DFT results

crystal  space group  method  result  expt.
V₂Nb₄C₃P₃  C2/c  DFT (r2SCAN)  energy above hull 55 meV/atom; cohesive energy 6.50 eV/atom; states at Fermi level 0.39 per eV per atom; unenhanced Sommerfeld coefficient 11.0 mJ/(mol K²); density 6.50 g/cm³  -
Y-Hf-Rh compound YHf₂Rh₃  P4/mmm  DFT (r2SCAN)  energy above hull 10 meV/atom; cohesive energy 6.44 eV/atom; states at Fermi level 0.75 per eV per atom; unenhanced Sommerfeld coefficient 10.62 mJ/(mol K²); density 11.41 g/cm³; formation energy with spin-orbit coupling -0.916 eV/atom  -
Zr-Rh-Pd compound Zr₆Rh₅Pd  Immm  DFT (r2SCAN)  energy above hull 79 meV/atom; cohesive energy 6.21 eV/atom; states at Fermi level 0.80 per eV per atom; unenhanced Sommerfeld coefficient 22.6 mJ/(mol K²); density 9.06 g/cm³  -
V-Co-Ni compound V₂CoNi  P4/mmm  DFT (r2SCAN)  energy above hull 66 meV/atom; cohesive energy 4.80 eV/atom; states at Fermi level 0.89 per eV per atom; unenhanced Sommerfeld coefficient 8.40 mJ/(mol K²); density 7.84 g/cm³  -
rhodium boride Rh₇B₃  P6₃mc  DFT (r2SCAN)  energy above hull 19 meV/atom; cohesive energy 5.93 eV/atom; states at Fermi level 0.96 per eV per atom; unenhanced Sommerfeld coefficient 22.6 mJ/(mol K²); density 10.78 g/cm³  density 10.823 g/cm³ (X-ray)
In₂Ag₂Pd₂ZrMg  P-4m2  DFT (r2SCAN)  energy above hull 44 meV/atom; cohesive energy 3.70 eV/atom; states at Fermi level 0.33 per eV per atom; unenhanced Sommerfeld coefficient 6.16 mJ/(mol K²); density 8.83 g/cm³  -
V-Pd-Al compound V₂Pd₉Al  P4/mmm  DFT (r2SCAN)  energy above hull 4 meV/atom; cohesive energy 4.55 eV/atom; states at Fermi level 0.58 per eV per atom; unenhanced Sommerfeld coefficient 16.3 mJ/(mol K²); density 10.36 g/cm³  -
Ba-Rh-Pd-Au compound Ba₆RhPdAu₂  R3  DFT (r2SCAN)  energy above hull 45 meV/atom; cohesive energy 3.34 eV/atom; states at Fermi level 0.70 per eV per atom; unenhanced Sommerfeld coefficient 16.4 mJ/(mol K²); density 5.78 g/cm³; formation energy with spin-orbit coupling -0.474 eV/atom  -
Pd-Ag compound Pd₅Ag₂  R-3m  DFT (r2SCAN)  energy above hull 73 meV/atom; cohesive energy 3.72 eV/atom; states at Fermi level 0.96 per eV per atom; unenhanced Sommerfeld coefficient 15.82 mJ/(mol K²); density 11.32 g/cm³  -
lanthanum silver silicide LaAg₃Si₂  C2/m  DFT (r2SCAN)  energy above hull 75 meV/atom; cohesive energy 3.98 eV/atom; states at Fermi level 0.26 per eV per atom; unenhanced Sommerfeld coefficient 3.72 mJ/(mol K²); density 7.28 g/cm³  -
RuPdAl2  P4/mmm  DFT (r2SCAN)  energy above hull 0.0 meV/atom; cohesive energy 5.30 eV/atom; states at Fermi level 0.19 per eV per atom; unenhanced Sommerfeld coefficient 1.84 mJ/(mol K²); density 7.95 g/cm³  -
Ho-124 (Cu₄HoBa₂O₈)  -  DFT (r2SCAN)  energy above hull 0.0 meV/atom; states at Fermi level 0.15 per eV per atom; unenhanced Sommerfeld coefficient 5.2 mJ/(mol K²); density 6.81 g/cm³; net moment without 4f moments 0.00 μB per formula unit  density 6.7 g/cm³
Ca-Zr-Ru compound CaZr₄Ru₅  P4/mmm  DFT (r2SCAN)  energy above hull 31 meV/atom; cohesive energy 6.18 eV/atom; states at Fermi level 0.33 per eV per atom; unenhanced Sommerfeld coefficient 7.7 mJ/(mol K²); density 8.47 g/cm³  -
Nb-Co-Rh-Ga compound NbCoRhGa  F-43m  DFT (r2SCAN)  energy above hull 26 meV/atom; cohesive energy 5.35 eV/atom; states at Fermi level 0.12 per eV per atom; unenhanced Sommerfeld coefficient 1.16 mJ/(mol K²); density 9.50 g/cm³  -
Sr-La-Au compound Sr₂LaAu  P4mm  DFT (r2SCAN)  energy above hull 71 meV/atom; cohesive energy 3.13 eV/atom; states at Fermi level 0.66 per eV per atom; unenhanced Sommerfeld coefficient 6.24 mJ/(mol K²); density 5.41 g/cm³; formation energy with spin-orbit coupling -0.399 eV/atom  -
scandium iron carbide Sc₃FeC₃  Cmcm  DFT (r2SCAN)  energy above hull 53 meV/atom; cohesive energy 6.12 eV/atom; states at Fermi level 0.38 per eV per atom; unenhanced Sommerfeld coefficient 6.16 mJ/(mol K²); density 4.12 g/cm³  -